Computed values

SrCaMnGaO5 (C2); r²SCAN+U and HSE06; highest longitudinal-optic (LO) polar mode frequency 770 cm-1
Ra2SrCl6 (No. 71); r²SCAN+SOC; valence-band spin splitting 0.00 meV; k-linear spin-splitting coefficient of the valence band 0.00 eV Å; spin splitting of the conduction band 0.00 meV; spin-splitting coefficient α for conduction electrons 0.00 eV Å
CeZnIn (P63/mmc); GGA-PBEsol; cell volume per atom 22.4 Å^3/atom
CaBi2O4 (C2/m); r²SCAN+rVV10; aa component of the lattice thermal conductivity tensor at 300 K (BTE with r2SCAN force constants) 2.82 W/(m·K); b-axis κl at T = 300 K obtained by solving the BTE with the r²SCAN functional 6.38 W/(m·K); phonon thermal conductivity along the c axis at 300 K from r2SCAN Boltzmann transport calculations 3.28 W/(m·K); MFP below which phonons contribute 50% of κ_lat at 300 K (r²SCAN, BTE) 14.7 nm; r2SCAN-BTE orientationally averaged lattice thermal conductivity at 300 K in the isotopically pure limit 4.14 W/(m·K); τ_4ph⁻¹/τ_tot⁻¹ for heat-carrying modes (r2SCAN-BTE, T = 300 K) 10.5 %
HoI2Cl (No. 12); r²SCAN+rVV10 (remark: 4f levels left out); energy above the hull (EAH) 20 meV/atom; crystal density 4.80 g/cc; formation enthalpy with spin-orbit coupling -1.934 eV per atom
Pb5ZrTi4O15 (No. 35), Al_Ti center, reduced coordinates (0, 0.1, 0.45), position 4e; HSE (remark: further charges may be stable); (+1/−1) transition level above the valence band 0.18 eV; (+1/−1) transition level below the conduction band 3.03 eV
RbAgPuTe3 (Cmcm); r²SCAN+rVV10; VB1–VB2 splitting in the spin channel of the VBM 0.00 eV
Cs3AsS4 (No. 62), V_As center; HSE; (−1/−3) transition level above the valence band 3.42 eV; (−1/−3) transition level below the conduction band 0.06 eV
Mg2C3 (C2/m), Mg migration by the vacancy mechanism, charge: 2, path: the easiest; r²SCAN on a learned potential's paths; migration barrier Em 0.97 eV
Rb2LiNbS4 (No. 70); r²SCAN+rVV10; energy above the hull (EAH) 28 meV/atom; E_coh per atom 4.21 eV per atom; crystal density 2.91 g/cc
Y3Mg3Cu2Ag (P-62m); r²SCAN; ε2 at 0.5 eV excluding the intraband (Drude) term 104; ε2 at 0.75 eV excluding the intraband (Drude) term 44; ε2 at 1 eV excluding the intraband (Drude) term 26; ε2 at 1.25 eV excluding the intraband (Drude) term 19; ε2 at 1.5 eV excluding the intraband (Drude) term 19; ε2 at 2 eV excluding the intraband (Drude) term 17
Ba3CaPb2O6 (No. 164); r²SCAN shifted to the HSE06 gap; long-wavelength refractive index 2.11; optical dielectric constant 4.44; index of refraction at 589 nm 2.20; long-wavelength birefringence 0.017; birefringence value (Δn) at λ = 589 nm 0.003; Abbe value 16
LuInI6 (No. 5); HSE; calculated Eg^dir 2.55 eV; calculated band gap in the presence of spin-orbit coupling 2.08 eV; calculated smallest direct gap including spin–orbit coupling (SOC) 2.21 eV
Sn4Se5 (No. 87); HSE; calculated E_gap 0.00 eV
BaAl2Si2 (No. 63), hole carriers; r²SCAN+SOC (remark: The undoped crystal's own electrons and holes change the coefficient by 10 μV/K or more up to 10²¹ per cm³ at 300 K, up to 10²¹ at 600 K and up to 10²¹ at 900 K, and the second set's often at heavier doping and lower temperature too. Those values, of which some even have their sign reversed, hang on the overlap, and on giving electrons and holes the same relaxation time. r2SCAN can close a real gap); 300 K Seebeck coefficient when doped to 1e+20 carriers per cubic centimeter -5 μV/K
Ta2Pt3Se8 (No. 55), Br_Se center, 4h site at (0.07, 0.37, 0.5), under the most favorable growth conditions for the defect; r²SCAN with HSE06 band edges (remark: further charges may be stable); formation energy at the VBM for charge state +1 0.39 eV; formation energy at the VBM for charge state -1 2.72 eV
BaBi2O6 (P-31m); r²SCAN; percentage change in lattice constant a for a volume change of 1% 0.16; percent expansion of the c axis for 1% volume expansion 0.67
ordered Sc0.5Al0.5N (No. 26), Zr_Sc center; HSE (remark: further charges may be stable); (+1/−1) transition level above the valence band 3.90 eV; (+1/−1) transition level below the conduction band 0.32 eV
LiAsF6 (No. 225); PET-MAD-S 1.6 (machine-learned potential); min. optical phonon freq. at Γ (imag. as negative) -72.77 cm-1
K3NaSn (No. 217); r²SCAN; largest site-resolved magnetic moment 0.06 μ_B; saturation magnetisation μ_0M_s 0.00 T; magnitude of the spin polarisation P at the Fermi energy 0.00 %
TiFe4In (No. 216), (111) in-plane biaxial strain of +1.6%; OFR2 (remark: doubtful); average DOS within approximately ±0.2 eV of the Fermi level 0.625 states/eV per atom; spin polarisation near the Fermi level 10.81 %; maximum site-projected spin moment 1.934 μ_B
glassy Zr0.86Sc0.14Ox; r²SCAN+rVV10 (remark: a learned potential made the glass); mass per unit volume 5.359 g/cc; modulus of elasticity in tension 147.683 GPa; average cation CN 6.542; average bond distance 2.134 angstrom; ΔE_form -3.683 eV per atom
rhombohedral RbErO2(10-11) on top of cubic GaAs(110); r²SCAN+rVV10; work of interfacial separation 0.821 J/m²; shortest distance across the interface 1.87 angstrom; interface dipole -3.20 eV
ZrTiI5Br (Cm); DFT-LDA (remark: doubtful: the k-mesh, or the interpolation on it, may be too coarse); maximum site-projected spin moment 0.554 μ_B